Calculated properties

1. B-Ta2O5 in C2/c, hole-type charge carriers: HSE06+SOC maximum power factor divided by relaxation time at 300 K 9.0 ×10¹⁰ W/(m K² s), maximum power factor divided by relaxation time at 600 K 18 ×10¹⁰ W/(m K² s), maximum power factor divided by relaxation time at 900 K 26 ×10¹⁰ W/(m K² s)
2. CoAlSi in P21/m: MACE-MPA-0 (machine-learned potential) (remark: without LO-TO splitting) highest-frequency Γ mode without LO–TO splitting 408 cm-1
3. Cd2CaSrF8 in I-4m2: DFT-r2SCAN conduction-band effective mass 0.54 m_0
4. (N2H6)Br2·2H2O in P2_1/c: r2SCAN+rVV10 conduction-band effective mass 0.54 m_0
5. P-4m2 CdZnTe2(001) [zincblende (100)] on I-42d CdSnAs2(100), fit 3: r2SCAN+rVV10 work of separation W_sep 1.79 J/m2, shortest interatomic distance across the interface 2.37 Å, interface dipole barrier 0.93 eV
6. WHgBa2O6 in C2/m: DFT-r2SCAN average QTAIM atomic volume of Ba 22.9 Å3, average QTAIM atomic volume of Hg 16.9 Å3, average QTAIM atomic volume of W 8.5 Å3, average QTAIM atomic volume of O 13.3 Å3
7. Au5Si2Bi2 in P-1: DFT-r2SCAN width of the photon-energy range with hyperbolic dispersion 0.00 eV, mean ε2 over 800–2500 nm (interband only, no Drude term) 45
8. SnIn2MgAs4 in I-42m, antisite In on the Mg sublattice: DFT-HSE06 trap level E_t − E_v (+/0) 0.92 eV, trap depth E_c − E_t (+/0) 0.00 eV
9. Nb2YGe2 in I4/mmm: DFT-HSE06 minimum optical phonon frequency ω_min at the Γ point (imaginary modes negative) 140.2 cm-1
10. InAuPdHf in F-43m: DFT-r2SCAN Fermi-level density of states g(E_F) in the presence of SOC 0.39 per eV per atom
11. Ag2Ge4As5P in P1: DFT-PBEsol formation energy per atom 0.05 eV per atom
12. half-Heusler SnAuMg in F-43m: DFT-HSE06 minimum optical phonon frequency ω_min at the Γ point (imaginary modes negative) 130.1 cm-1
13. Pd3MgCa3 in Cmcm: DFT-r2SCAN formation energy per atom -0.67 eV per atom
14. CaPb2O2Br2 in C2/m: r2SCAN+rVV10 shifted to the HSE06 gap long-wavelength refractive index 2.11, high-frequency dielectric constant 4.45, 589 nm refractive index 2.19, long-wavelength Δn 0.068, optical anisotropy Δn (589 nm) 0.071, ν_d 19
15. ScRh3Zn2 in P-3m1: DFT-r2SCAN absorption cross section per unit volume of a small sphere in water from 400 to 700 nm 17 μm²/μm³, absorption cross section per unit volume of a small sphere in water from 700 to 1350 nm 6.4 μm²/μm³
16. Ba3RhAg2 in Pnma: DFT-r2SCAN mean atomic volume 34.1 Å³ per atom
17. InAlS2 in C2/c: r2SCAN+SOC (remark: The undoped crystal's own electrons and holes change the coefficient by 10 μV/K or more up to 10¹⁸ per cm³ at 600 K and up to 10¹⁹ at 900 K, and the second set's often at heavier doping and lower temperature too. Those values hang on the gap, and on giving electrons and holes the same relaxation time. r2SCAN usually makes a gap too narrow. HSE06 gives these bands a gap of 0.92 eV) S (undoped, highest-σ direction, 600 K) -192 μV K⁻¹, S (undoped, highest-σ direction, 900 K) -146 μV K⁻¹, thermoelectric power of the undoped crystal along its second-best conducting axis at 600 K -154 μV K⁻¹, thermoelectric power of the undoped crystal along its second-best conducting axis at 900 K -81 μV K⁻¹, zero-doping Seebeck coefficient at 600 K in the third most conductive principal direction -52 μV K⁻¹, zero-doping Seebeck coefficient at 900 K in the third most conductive principal direction -32 μV K⁻¹
18. BaSrZr2O6 in I4mm: DFT-r2SCAN mean atomic volume 14.6 Å³ per atom
19. ScAg2YO4 in P-3m1, electrons as charge carriers: HSE06+SOC thermopower at 600 K for a doping level of 1e+18 cm⁻³ -539 μV K⁻¹, thermopower at 600 K for a doping level of 1e+19 cm⁻³ -343 μV K⁻¹, thermopower at 600 K for a doping level of 1e+20 cm⁻³ -160 μV K⁻¹
20. Cd3Zn2SSe4 in Imm2, +0.75% biaxial strain in the (001) plane: DFT-PBEsol minimum optical phonon frequency ω_min at the Γ point (imaginary modes negative) 37.94 cm-1
21. ZnGeAsP in Cc, vacant Zn site, in the growth that favours it most: r2SCAN with HSE06 band edges (remark: further charges may be stable) formation energy in the 0 charge state with the Fermi level at the valence band maximum 2.35 eV, formation energy in the -2 charge state with the Fermi level at the valence band maximum 2.87 eV
22. SnCd2LaGe in I4mm: DFT (LDA) mean atomic volume 23.7 Å³ per atom
23. Th3N4(0001) (R-3m) with a BAs(111)B (F-43m) overlayer: r2SCAN+rVV10 ideal work of separation 1.44 J/m2, shortest interatomic distance across the interface 1.29 Å, potential step due to the interface dipole 2.36 eV
24. amorphous Si31Al23Sr23Zr23 oxynitride with 44% N: r2SCAN+rVV10 (remark: a learned potential made the glass) average BEC of Al 2.65 e, average BEC of N -2.54 e, average BEC of O -2.16 e, average BEC of Si 3.11 e, average BEC of Sr 2.56 e, average BEC of Zr 4.27 e
25. MnTi3N in Cmcm: DFT-r2SCAN elastic stiffness C11 294 GPa, elastic stiffness C12 86.0 GPa, elastic stiffness C13 58.9 GPa, elastic stiffness C22 216 GPa, elastic stiffness C23 82.5 GPa, elastic stiffness C33 232 GPa
26. rock-salt CoO in Fm-3m: r2SCAN+U fit to orders, Monte Carlo antiferromagnetic ordering temperature T_N by total-energy mapping 283 K; vs experiment: Néel temperature 292 K (MgO type)
27. BiCuO2 in C2/m: DFT-HSE06 calculated E_g (direct) 2.58 eV, calculated E_g^SOC 1.87 eV, calculated smallest direct gap including spin–orbit coupling (SOC) 2.39 eV
28. Sc2Ru3Sn in P-3m1: DFT-r2SCAN (remark: metallic, and in good metals electrons carry most of the heat) B/G 2.19, longitudinal acoustic velocity 5.64 km s⁻¹, transverse sound velocity 3.00 km s⁻¹, mean acoustic wave velocity 3.35 km s⁻¹, θ_D 394 K, theoretical minimum κ_L 1.0 W/mK
29. Mo3TaNb12 in Amm2: PET-OMAD-S (machine-learned potential) polycrystalline shear wave velocity 1.857 km s⁻¹, Debye temperature derived from elastic moduli 243.4 K
30. Cu/Ru interface: DFT-r2SCAN interfacial energy 1.05 J/m2, ideal work of separation 3.36 J/m2
31. Tl_Ge or Tl_Si at the Ge/Si(001) interface, 1.69×10¹⁴ per cm²: DFT-r2SCAN ΔE_seg (bulk Si → interface) -0.45 eV, ΔE_seg (bulk Ge → interface) 0.08 eV, impurity energy in bulk germanium relative to bulk silicon -0.53 eV
32. Mg3VO4 in P2/c: r2SCAN+U maximum local magnetic moment 2.20 μ_B, magnetisation μ_0M 0.00 T, FM stabilisation energy against the most favourable competing order -144 meV per magnetic atom